Simulation summary

r2SCAN run on Ba₂NiRhZn₆ in R3̄m finished: E above hull = 2 meV per atom, energy of cohesion = 2.62 eV atom⁻¹, DOS at EF = 0.40 per eV per atom, bare electronic specific heat coefficient γ = 9.4 mJ/(mol K²), mass per unit volume = 6.44 g cm⁻³